| formula | space group | theory | volume of the unit cell (Z = 2) [Å³] | volume per atom [Å³] |
|---|---|---|---|---|
| monoclinic Ge3SSeTe | Cm, #8 | DFT (PBEsol) | 270.4 | 22.53 |